Compound & Method & φ_Bn [eV] & experimental value \\
\hline
Au (111) bonded to SnO2 (100) & r²SCAN+rVV10 with HSE06 band edges & -0.33 & Au on SnO2: Schottky barrier for electrons = 0.98 eV (298 K, photoresponse) \\